DFT results

Crystal & Space group & Case & Method & Remark & Result \\
\hline
Ba4SrO5 & I4/m & - & r2SCAN meta-GGA & - & percent expansion of the a axis for 1% volume expansion 0.33; % change in c per 1% change in cell volume 0.34 \\
ErMoB3 & P21/m & - & r2SCAN meta-GGA & - & elastic constant C$_{44}$ 186 GPa; elastic constant C$_{55}$ 148 GPa; elastic constant C$_{66}$ 171 GPa; elastic constant C$_{15}$ -17.6 GPa; elastic constant C$_{25}$ 1.2 GPa; elastic constant C$_{35}$ 37.5 GPa \\
InB$_{4}$N$_{5}$ & Imm2 & under an applied pressure of 1.5 GPa & DFT (PBEsol) & - & frequency of the lowest Γ-point optical mode (negative values denote imaginary frequencies) 158.7 cm⁻¹; mean κ$_{lat}$ (T = 300 K) 77.28 W/(m K); direction-averaged lattice contribution to the thermal conductivity at room temperature with every element isotopically pure 82.87 W/(m K) \\
scandium monogermanide (ScGe) & Pnma & - & r2SCAN meta-GGA & - & main component V$_{zz}$ of the EFG tensor at Sc 0.59 ×10²¹ V/m²; EFG asymmetry (Sc) 0.84; magnitude of the Sc quadrupole coupling constant 3.16 MHz; highest-frequency Sc NQR line 0.626 MHz; main component V$_{zz}$ of the EFG tensor at Ge -8.48 ×10²¹ V/m²; EFG asymmetry (Ge) 0.00 \\
YPt$_{4}$B & P6/mmm & - & r2SCAN meta-GGA & metallic, and in good metals electrons carry most of the heat & Pugh's ratio B/G 2.89; longitudinal sound velocity v$_{L}$ 4.43 km/s; shear sound velocity 2.15 km/s; mean sound speed 2.42 km/s; characteristic Debye temperature Θ 285 K; κ$_{L}$,min 0.76 W/(m K) \\
RbLuSe2 & R-3m & electrons & HSE06 + SOC & - & Seebeck coefficient α for a doping density of 1e+18/cm³ at 600 K -611 μV/K; Seebeck coefficient α for a doping density of 1e+19/cm³ at 600 K -413 μV/K; Seebeck coefficient α for a doping density of 1e+20/cm³ at 600 K -222 μV/K; Seebeck coefficient α for a doping density of 1e+21/cm³ at 600 K -75 μV/K \\
InSnCrF$_{6}$ & P3 & nanosheet, 1L & HSEsol & doubtful & E$_{vac}$ − E$_{CBM}$ 4.54 eV \\
Cd$_{4}$ZnSe$_{5}$ & R3m & Fe$_{\mathrm{Zn}}$ center & r2SCAN+rVV10 with HSE06 band edges & - & trap level E$_{t}$ − E$_{v}$ (+/0) 0.62 eV; trap depth E$_{c}$ − E$_{t}$ (+/0) 0.95 eV \\
K$_{3}$ScSi$_{2}$O$_{7}$ & P6$_{3}$/mmc & - & r2SCAN meta-GGA & - & Pugh's ratio B/G 1.72; longitudinal sound velocity v$_{L}$ 7.86 km/s; shear sound velocity 4.50 km/s; mean sound speed 5.00 km/s; characteristic Debye temperature Θ 612 K; κ$_{L}$,min 1.6 W/(m K) \\
Tl$_{3}$BiSb$_{2}$Te$_{6}$ & C2/m & - & r2SCAN+rVV10 & - & average partial charge on thallium by Bader partitioning 0.43 e; average partial charge on bismuth by Bader partitioning 0.81 e; average partial charge on antimony by Bader partitioning 0.66 e; average partial charge on tellurium by Bader partitioning -0.57 e \\
a-Te$_{0.544}$Se$_{0.256}$Sb$_{0.15}$Ge$_{0.05}$ & - & - & r2SCAN+D3 & a learned potential made the glass & formation energy per atom -0.010 eV per atom \\
Mg$_{3}$IrGa$_{3}$Ge$_{2}$ & P$\bar{6}$2m & - & mBEEF & - & average volume per atom 17.3 Å^3/atom \\
RhIrPd & P$\bar{3}$m1 & - & r2SCAN meta-GGA & - & unscreened Drude plasma energy 7.17 eV; minimum principal-axis bare plasma energy ħω_p,min 5.47 eV; −ε′/ε″ (633 nm) 1.0; fraction of incident sunlight absorbed by an opaque specimen 18 %; T$_{vis}$ of a 10 nm film 12 %; spectral width of the hyperbolic regime 0.00 eV \\
Ba$_{2}$PtSn$_{2}$ & C2/m & - & r2SCAN meta-GGA & - & mean Bader atomic volume of barium 30.1 Å^3; mean Bader atomic volume of platinum 31.1 Å^3; mean Bader atomic volume of tin 35.4 Å^3 \\
NdAlBi$_{2}$ & I4$_{1}$22 & - & r2SCAN meta-GGA & 4f levels left out & theoretical bandgap 0.00 eV \\
Rh(SO4)F & P-1 & holes & HSE06 + SOC & - & Seebeck coefficient α for a doping density of 1e+18/cm³ at room temperature 709 μV/K; Seebeck coefficient α for a doping density of 1e+19/cm³ at room temperature 511 μV/K; Seebeck coefficient α for a doping density of 1e+20/cm³ at room temperature 316 μV/K; Seebeck coefficient α for a doping density of 1e+21/cm³ at room temperature 135 μV/K \\